- RuOsTe2Se2 (C2): B3PW91 (remark: doubtful: it includes the strain energy of another functional's geometry) OsTeSe–RuTeSe mixing energy (P2/m endmembers as reference) -0.126 meV per atom